With r²SCAN, we obtain for ZrPN₃ (C2/c) a gap slope with pressure of -6.4 meV/GPa, a calculated gap slope with log volume of 1.24 eV and a hydrostatic bulk modulus of 195 GPa.
With PBEsol, we obtain for scandium monogermanide (Cmcm) (+1.5% shear strain between [001] and [100]) a density of states within about 0.2 eV of the Fermi level of 0.502 states/eV per atom, a mean Fermi velocity of 4.477 10⁵ m/s, an energy relative to the unstrained cell of 1.431 meV/atom and a shear stress of 1.654 GPa.
With MACE-MPA-0 (machine-learned potential), we obtain for SiGe₉ (I-4m2) a formation energy of 0.0 eV per atom.
With optB86b-vdW+U, we obtain for C10H24N2NiO6 (C2) (at 2 GPa) a net magnetic moment of 0.0 μB per atom.
With PBEsol, we obtain for NbTiAsSe (102) (Pmc2₁) a surface energy of 1.4 J/m².
With r2SCAN+D3(BJ)-ATM, we obtain for a neutral missing Au atom in AuPd (C2/m) (36-atom cell, Pd-rich) (remark: doubtful: it includes the strain energy of another functional's geometry) a formation energy of 1.3 eV.
Calculations on Y₃CeTl₄S₈ (R-3m) with r2SCAN+rVV10 yield a mean Bader basin volume (Tl) of 29.8 Å³, a mean Bader basin volume (Ce) of 19.9 Å³, a mean Bader basin volume (Y) of 14.6 Å³ and a mean Bader basin volume (S) of 29.8 Å³.
Calculations on CsAgDyCl5 (C2/c) with r2SCAN+rVV10 yield a distance to the next valence band of 0.11 eV.
With r2SCAN+U+rVV10, we obtain for CoBr₂·2H₂O (C2/m) a mean phonon frequency (Co) of 167 cm-1, a mean phonon frequency (O) of 393 cm-1, a mean phonon frequency (H) of 1599 cm-1 and a mean phonon frequency (Br) of 104 cm-1.
Calculations on GeS (P21/m) with HSE06 + SOC yield a undoped conductivity over relaxation time (300 K) of 0.00015 ×10¹⁸ per Ω m s, a undoped conductivity over relaxation time (600 K) of 0.038 ×10¹⁸ per Ω m s and a undoped conductivity over relaxation time (900 K) of 0.31 ×10¹⁸ per Ω m s.
Calculations on FeCs₄O₃ (P-1) (at 300 K) with r2SCAN+U+rVV10 yield a median free path (heat carriers) of 8.4 nm, a median speed (heat carriers) of 1.3 km/s and a median lifetime (heat carriers) of 5.6 ps.
With HSE06, we obtain for Fr₃Sb₂Cl₉ (P-3m1) a calculated band gap of 3.0 eV.
With r2SCAN + SOC, we obtain for conduction electrons in GaBeCuSe₃ (Cm) a Seebeck coefficient at 600 K (doping 1e+18 per cm³) of -439 μV/K, a Seebeck coefficient at 600 K (doping 1e+19 per cm³) of -262 μV/K and a Seebeck coefficient at 600 K (doping 1e+20 per cm³) of -138 μV/K.
With PBEsol+SOC, we obtain for FeCo₂ (C2/c) (+2.4% uniaxial strain along [010]) a density of states within about 0.2 eV of the Fermi level of 1.074 states/eV per atom, a largest spin moment on one atom of 2.498 μB and a largest orbital moment on one atom, in size of 0.075 μB.
With r²SCAN, we obtain for Ga₂CuPd₉ (P4/mmm) an interband ε2 (3 eV) of 12 and an interband ε2 (5 eV) of 6.4.
With HSE06, we obtain for Hf at the Zr position (site 1 of 2) in Zr₄C₂TeSe (P-6m2) (1 in 16) a density of states within about 0.4 eV of the Fermi level of 0.192 states/eV per atom.